Calculated properties

At the PBE level, Rh2ScY4Mg (R-3m) shows a unit-cell volume (hexagonal axes) of 562.4 Å³ and a number of atoms in the cell of 24. At the PBEsol level, AlIn3P4 (P-4m2) shows a conventional cell volume of 191.8 Å³, a number of formula units Z of 1 and a volume per atom of 23.97 Å³. According to MACE-MPA-0 (machine-learned potential), Zn2CuP2O8 (P-1) has a unit cell volume of 152.3 Å³ and a number of formula units Z of 1. According to r²SCAN+rVV10, C15H13ClN2S (P-1) has a unit cell volume of 653.4 Å³ and a number of atoms in the cell of 64. According to r2SCAN, Mn2CoNiAl2Si2 (P-4m2) has a unit cell volume (Z = 1) of 87.71 Å³ and a volume per atom of 10.96 Å³. According to PBE, cubic SrSnO3 (Pm-3m) has a unit cell volume (Z = 1) of 68.98 Å³. According to r²SCAN+U, VTi2O6 (Pmn2_1) has a unit cell volume of 186.1 Å³ and a number of formula units Z of 2. According to r2SCAN, CdAu (P2_13) has a volume of the conventional unit cell of 154.5 Å³ and a number of formula units Z of 4. According to MS-B86bl, LiPt2Mn (Fm-3m) (remark: not the ground state) has a cell volume of 218.6 Å³ and a number of atoms in the cell of 16. According to mBEEF, InVO4 (Cmcm) has a conventional cell volume (Z = 4) of 330.0 Å³. At the SCAN+rVV10 level, PdPtMgSi (F-43m) shows a unit-cell volume of 223.3 Å³ and a number of atoms in the cell of 16. At the r²SCAN+rVV10 level, AuAsSe (P2_1/c) shows a cell volume V (12 atoms) of 286.3 Å³ and a volume per atom of 23.86 Å³.